Computed values

When BiInO4 (P2/c) (at 300 K) is calculated with r²SCAN, the phonon frequency at 50% of cumulative κ_lat (grain size 100 nm) is 83 cm^-1 and the phonon frequency at 90% of cumulative κ_lat (grain size 100 nm) is 236 cm^-1.
When Ni1 O3 Pd1 (R-3, #148) (at T = 300 K) is calculated with r2SCAN+U, the phonon frequency at 50% of cumulative κ_lat (grain size 100 nm) is 112 cm^-1 and the phonon frequency at 90% of cumulative κ_lat (grain size 100 nm) is 215 cm^-1.
We ran r2SCAN+U on Ba2 Fe1 Nb1 O6 (P63/mmc, #194) (at T = 600 K) and found that its phonon frequency at 50% of cumulative κ_lat (grain size 100 nm) is 62 cm^-1 and its phonon frequency at 90% of cumulative κ_lat (grain size 100 nm) is 255 cm^-1.
When Al1 F6 Li3 (Pna21, #33) (at T = 300 K) is calculated with r²SCAN, the phonon frequency at 50% of cumulative κ_lat (grain size 100 nm) is 72 cm^-1 and the phonon frequency at 90% of cumulative κ_lat (grain size 100 nm) is 224 cm^-1.
When N1 O1 Se2 Y3 (C2/m, #12) (at T = 300 K) is calculated with r²SCAN, the phonon frequency at 50% of cumulative κ_lat (grain size 100 nm) is 87 cm^-1 and the phonon frequency at 90% of cumulative κ_lat (grain size 100 nm) is 190 cm^-1.
We ran r²SCAN on Au1 La1 O2 (Immm, #71) (at T = 600 K) and found that its phonon frequency at 50% of cumulative κ_lat (grain size 100 nm) is 58 cm^-1 and its phonon frequency at 90% of cumulative κ_lat (grain size 100 nm) is 249 cm^-1.
We ran r2SCAN+U on CoMnP2O7 (P1) (at 300 K) and found that its phonon frequency at 50% of cumulative κ_lat (grain size 100 nm) is 127 cm^-1 and its phonon frequency at 90% of cumulative κ_lat (grain size 100 nm) is 401 cm^-1.
We ran r2SCAN+rVV10 on ordered BaTe0.25Se0.75 (Pmmm, #47) (at T = 300 K) and found that its phonon frequency at 50% of cumulative κ_lat (grain size 100 nm) is 55 cm^-1 and its phonon frequency at 90% of cumulative κ_lat (grain size 100 nm) is 91 cm^-1.
When SnF4 (I4/mmm) (at 300 K) is calculated with r2SCAN+rVV10, the phonon frequency at 50% of cumulative κ_lat (grain size 100 nm) is 87 cm^-1 and the phonon frequency at 90% of cumulative κ_lat (grain size 100 nm) is 201 cm^-1.
When Ba3 Cu2 Ho2 O10 Pt1 (C2/m, #12) (at T = 300 K) is calculated with r²SCAN, the phonon frequency at 50% of cumulative κ_lat (grain size 100 nm) is 62 cm^-1 and the phonon frequency at 90% of cumulative κ_lat (grain size 100 nm) is 253 cm^-1.
We ran r2SCAN+rVV10 on Ba1 Ga2 S2 Te2 (Cccm, #66) (at T = 300 K) and found that its phonon frequency at 50% of cumulative κ_lat (grain size 100 nm) is 43 cm^-1 and its phonon frequency at 90% of cumulative κ_lat (grain size 100 nm) is 177 cm^-1.
We ran r²SCAN on ordered Cd0.5Zn0.5Se0.5S0.5 (R3m, #160) (at T = 300 K) and found that its phonon frequency at 50% of cumulative κ_lat (grain size 100 nm) is 45 cm^-1 and its phonon frequency at 90% of cumulative κ_lat (grain size 100 nm) is 104 cm^-1.
When sinhalite (MgAlBO4) (at T = 600 K) is calculated with r²SCAN, the phonon frequency at 50% of cumulative κ_lat (grain size 100 nm) is 158 cm^-1 and the phonon frequency at 90% of cumulative κ_lat (grain size 100 nm) is 391 cm^-1.
We ran r²SCAN on Mg1 O10 P2 Ti2 (P21/c, #14) (at T = 600 K) and found that its phonon frequency at 50% of cumulative κ_lat (grain size 100 nm) is 90 cm^-1 and its phonon frequency at 90% of cumulative κ_lat (grain size 100 nm) is 445 cm^-1.
When O6 Pt2 Sn1 (C2/m, #12) (at T = 300 K) is calculated with r2SCAN+rVV10, the phonon frequency at 50% of cumulative κ_lat (grain size 100 nm) is 138 cm^-1 and the phonon frequency at 90% of cumulative κ_lat (grain size 100 nm) is 230 cm^-1.
We ran r2SCAN+U on Ba2 Fe1 O6 Y1 (Fm-3m, #225) (at T = 600 K) and found that its phonon frequency at 50% of cumulative κ_lat (grain size 100 nm) is 86 cm^-1 and its phonon frequency at 90% of cumulative κ_lat (grain size 100 nm) is 269 cm^-1.